Simulation summary

| Formula | Symmetry | Theory | Conventional cell volume [Å³] | Number of atoms in the cell |
|---|---|---|---|---|
| Zn3Se2 | P4mm | GGA-PBEsol | 134.4 | 5 |
| zinc-blende BeTe | - | HSE | 178.9 | 8 |